First-principles data

When NbSn3S3Se5 [Pm] is calculated with rev-vdW-DF2, the D_calc is 5.213 g/cm3, the average nearest-neighbor distance is 2.605 angstrom, the cell length a is 6.053 angstrom, the cell length b is 3.726 angstrom, the cell parameter along the c axis is 13.28 angstrom and the conventional-cell β is 91.57 deg.
When YAu6In [Pmm2] is calculated with r2SCAN meta-GGA, the CIELAB lightness L* is 85, the redness (a*) is 0.00, the b* is 9 and the CIE 1976 a,b chroma is 9.
We ran PET-MAD-S 1.6 (machine-learned potential) on GaAl4N2As3 [R3m] (-0.75% biaxial strain in the (0001) plane) and found that its strain energy per atom is 1.064 meV/atom and its half-trace of the in-plane stress tensor (compression negative) is -1.333 GPa.
When Ca6ThTe8 [Fm-3m] is calculated with r2SCAN+rVV10, the electron density-of-states effective mass is 1.2 m_0, the effective density of states in the conduction band at 300 K is 3.2e+19 cm⁻³, the gap to the next-higher conduction band is 0.00 eV, the effective hole mass is 1.0 m_0, the valence-band density-of-states effective mass is 1.9 m_0 and the valence band effective density of states Nv at 300 K is 6.7e+19 cm⁻³.
When monoclinic Cu2SiS3 [Cc] is calculated with MACE-MPA-0 (machine-learned potential), the lowest q = 0 optical phonon frequency ν_opt (minus sign if imaginary) is 59.44 cm-1.
We ran r2SCAN meta-GGA on TaNbGe [Pnma] and found that its Vzz(Ta) is -13.4 ×10²¹ V/m², its EFG asymmetry parameter η at the Ta site is 0.67, its unsigned quadrupole coupling constant (QCC) of Ta is 1023 MHz, its frequency of the uppermost Ta NQR line is 209 MHz, its Vzz(Nb) is 3.47 ×10²¹ V/m² and its EFG asymmetry parameter η at the Nb site is 0.84.
We ran r2SCAN+U on MnCr2O4 [Pnma] and found that its me* is 2.60 m_0.
When Y3ScAl4 [P4/mmm] is calculated with r2SCAN meta-GGA, the Drude plasma frequency is 3.28 eV, the r.m.s. Fermi speed is 5.25 ×10⁵ m/s, the figure of merit ρ0λ is 25.4 ×10⁻¹⁶ Ω m², the plasma frequency along the direction where it is lowest is 2.68 eV, the largest principal plasma frequency is 3.55 eV and the resistivity scaling figure of merit ρλ for the best axis is 22.1 ×10⁻¹⁶ Ω m².